First-principles data

We ran r2SCAN+rVV10 on rhombohedral Mn₃Rh₃S₈ in No. 166 and found that its cell volume V (hexagonal axes) is 749.3 Å³, its number of atoms in the cell is 42 and its volume per atom is 17.84 Å³.

When tetragonal NiSnTe₄Tl₂ in No. 121 is calculated with DFT-r2SCAN, the unit-cell volume is 519.2 Å³ and the number of formula units Z is 2.

We ran DFT-r2SCAN on BaLaRu2O6 in Cmmm and found that its unit cell volume is 254.0 Å³ and its number of atoms in the cell is 20.

When trigonal C₃HfSi₂ in No. 156 is calculated with DFT-PBE, the unit cell volume (12 atoms) is 147.6 Å³ and the volume per atom is 12.30 Å³.

We ran r2SCAN+D3(BJ)-ATM on rhombohedral KLiNb₂O₆ in No. 160 and found that its unit cell volume (hexagonal axes) is 379.7 Å³ and its number of formula units Z is 3.

We ran r2SCAN+rVV10 on inverse Heusler Fe₂NiSi and found that its volume of the conventional unit cell is 176.4 Å³ and its number of formula units Z is 4.

When orthorhombic NiPt₃Ta₆ in No. 38 is calculated with PET-OMat-S (machine-learned potential), the volume of the conventional unit cell (Z = 2) is 336.3 Å³.

We ran DFT-r2SCAN on tetragonal MoO₆Te in No. 99 and found that its cell volume V (Z = 1) is 108.3 Å³.